Computed values

[r²SCAN] Cu2InSeS2 (space group Cc), (110) surface, ending in half a plane of S over Cu and S and, on the other side, ending in half a plane of S over CuSe: mean surface energy = 0.55 J/m², mean tensile surface stress averaged over directions = -0.1 N/m
[r²SCAN] orthorhombic Ti2NbP(001) (space group Cmcm, orthorhombic), terminated by NbP over Ti and, on the other side, terminated by Ti over Ti: mean surface energy = 2.55 J/m², mean tensile surface stress averaged over directions = 2.0 N/m
[r²SCAN] orthorhombic Ta4Mn3Fe(011) (space group Pmmm, orthorhombic), terminated by TaMn over TaMn and TaMn and, on the other side, terminated by TaFe over TaMn: mean surface energy = 2.93 J/m², mean tensile surface stress averaged over directions = 2.4 N/m
[r²SCAN] tetragonal FeNiRh4Al2(100) (space group P4/mmm, tetragonal), terminated by FeRh2Al over NiRh2Al and, on the other side, terminated by NiRh2Al over FeRh2Al: mean surface energy = 2.22 J/m², mean tensile surface stress averaged over directions = 3.2 N/m
[r²SCAN] tetragonal Hf2Pd2InSb(101) (space group I-42d, tetragonal), terminated by Pd over HfSb and, on the other side, terminated by HfSb over Pd: mean surface energy = 1.70 J/m², mean tensile surface stress averaged over directions = 1.2 N/m
[r²SCAN] cubic ScCo(100) (space group Pm-3m, cubic), terminated by Co over Sc and, on the other side, terminated by Sc over Co: mean surface energy = 2.16 J/m², mean tensile surface stress averaged over directions = 0.4 N/m
[r²SCAN] orthorhombic Hf2Al3(111) (space group Fdd2, orthorhombic), terminated by Hf over Al and, on the other side, terminated by Al over Al and Hf: mean surface energy = 2.01 J/m², mean tensile surface stress averaged over directions = 2.0 N/m
[r²SCAN] TaNb3Ru4 (space group P4/mmm), (100) surface, ending in TaNb3 over 4 Ru and, on the other side, ending in 4 Ru over TaNb3: mean surface energy = 2.60 J/m², mean tensile surface stress averaged over directions = 2.1 N/m
[r²SCAN] tetragonal LaRh2Ge2(101) (space group I4/mmm, tetragonal), terminated by La over Rh and, on the other side, terminated by Rh over Ge: mean surface energy = 1.49 J/m², mean tensile surface stress averaged over directions = 1.2 N/m
[r²SCAN] La5Pd2O12 (space group C2/m), (001) surface, ending in LaO2 over 2 O and, on the other side, ending in La over 2 O: mean surface energy = 1.00 J/m², mean tensile surface stress averaged over directions = 0.3 N/m
[r²SCAN] tetragonal Ba2RhO4(101) (space group I4/mmm, tetragonal), terminated by half a layer of Ba over O: mean surface energy = 1.04 J/m², mean tensile surface stress averaged over directions = 1.6 N/m
[r²SCAN] monoclinic Bi2IrO6(100) (space group Pc, monoclinic), terminated by half a layer of O over O, Ir, O, O and Bi and, on the other side, terminated by half a layer of O over Bi: mean surface energy = 1.06 J/m², mean tensile surface stress averaged over directions = -0.1 N/m
[r²SCAN] tetragonal ordered Fe3Sn0.5Si0.5(101) (space group P4/mmm, tetragonal), terminated by Fe over 2 Fe and, on the other side, terminated by Fe over SnSi: mean surface energy = 1.86 J/m², mean tensile surface stress averaged over directions = 1.2 N/m
[r²SCAN] orthorhombic Ti2VIr(100) (space group Ama2, orthorhombic), terminated by Ti over TiVIr and, on the other side, terminated by TiVIr over Ti: mean surface energy = 2.38 J/m², mean tensile surface stress averaged over directions = 1.8 N/m
[r2SCAN+rVV10] cubic ordered Mg0.75Zn0.25Te(110) (space group P-43m, cubic), terminated by MgZnTe2 over Mg2Te2 and, on the other side, terminated by Mg2Te2 over MgZnTe2: mean surface energy = 0.45 J/m², mean tensile surface stress averaged over directions = 0.2 N/m
[r²SCAN] orthorhombic La2PtCu(001) (space group Pmc21, orthorhombic), terminated by La over Pt and, on the other side, terminated by La over Cu: mean surface energy = 1.07 J/m², mean tensile surface stress averaged over directions = 1.5 N/m
[r2SCAN+rVV10] monoclinic AgInTeSe(110) (space group Cc, monoclinic), terminated by Ag over Te and, on the other side, terminated by Te over In: mean surface energy = 0.42 J/m², mean tensile surface stress averaged over directions = 0.4 N/m
[r²SCAN] hexagonal YbAuIn(10-10) (space group P-62m, hexagonal), terminated by In over Au and, on the other side, terminated by YbAuIn over In: mean surface energy = 1.05 J/m², mean tensile surface stress averaged over directions = 0.7 N/m
[r²SCAN] DyPtP (space group P-6m2), (10-10) surface, ending in P over Dy and, on the other side, ending in Pt over Dy: mean surface energy = 1.80 J/m², mean tensile surface stress averaged over directions = 2.9 N/m
[r²SCAN] tetragonal MnCoAl2(100) (space group P4/mmm, tetragonal), terminated by CoAl over MnAl and, on the other side, terminated by MnAl over CoAl: mean surface energy = 1.89 J/m², mean tensile surface stress averaged over directions = 1.5 N/m
[r²SCAN] cubic YMgCu4(111) (space group F-43m, cubic), terminated by half a layer of Mg over Cu and, on the other side, terminated by half a layer of Mg over 3 Cu: mean surface energy = 1.48 J/m², mean tensile surface stress averaged over directions = 1.3 N/m
[r²SCAN] LaCoC2 (space group Cc), (110) surface, ending in La over Co and, on the other side, ending in La over C: mean surface energy = 1.73 J/m², mean tensile surface stress averaged over directions = 1.5 N/m
[r²SCAN] tetragonal Ba9Ge4O(100) (space group I4/m, tetragonal), terminated by Ge over Ba and, on the other side, terminated by BaO over Ge: mean surface energy = 0.56 J/m², mean tensile surface stress averaged over directions = 0.4 N/m
[r2SCAN+rVV10] rhombohedral ZnAlSbTe(0001) (space group R3m, rhombohedral), terminated by half a layer of Zn over Sb and, on the other side, terminated by half a layer of Zn over Te: mean surface energy = 0.91 J/m², mean tensile surface stress averaged over directions = 0.5 N/m
[r²SCAN] tetragonal Ta2Co2AlSb(101) (space group I-42d, tetragonal), terminated by TaSb over Co and TaAl and, on the other side, terminated by Co over TaSb, Co and TaAl: mean surface energy = 2.48 J/m², mean tensile surface stress averaged over directions = 2.9 N/m
[r²SCAN] tetragonal Ce3Ni2B2N3(101) (space group I4/mmm, tetragonal), terminated by N over Ce and Ni and, on the other side, terminated by Ce over Ni: mean surface energy = 1.94 J/m², mean tensile surface stress averaged over directions = 0.2 N/m
[r2SCAN+rVV10] tetragonal BaSr3Bi2O(101) (space group I4mm, tetragonal), terminated by half a layer of SrO over Sr and, on the other side, terminated by half a layer of SrO over Ba: mean surface energy = 0.80 J/m², mean tensile surface stress averaged over directions = 0.3 N/m
[r²SCAN] YRh3B2 (space group P6/mmm), (10-10) surface, ending in YRh over B and, on the other side, ending in B over 2 Rh: mean surface energy = 2.14 J/m², mean tensile surface stress averaged over directions = 0.8 N/m
[r²SCAN] Mn5Si3-type Zr5Si3 (space group P63/mcm), (10-11) surface, ending in Si over Zr and, on the other side, ending in 2 Zr over Si: mean surface energy = 2.10 J/m², mean tensile surface stress averaged over directions = 1.7 N/m
[r²SCAN] HfFe6Ga6 (space group Immm), (101) surface, ending in Ga over Ga and 4 Fe and, on the other side, ending in HfFe2Ga2 over Ga: mean surface energy = 1.80 J/m², mean tensile surface stress averaged over directions = 1.0 N/m
[r²SCAN] cubic Ti3TaN4(100) (space group Pm-3m, cubic), terminated by Ti2N2 over TiTaN2 and, on the other side, terminated by TiTaN2 over Ti2N2: mean surface energy = 1.52 J/m², mean tensile surface stress averaged over directions = 4.8 N/m
[r²SCAN] orthorhombic Sc7AsS5(001) (space group Cmcm, orthorhombic), terminated by half a layer of S over Sc and S and, on the other side, terminated by half a layer of S over Sc: mean surface energy = 1.02 J/m², mean tensile surface stress averaged over directions = 0.8 N/m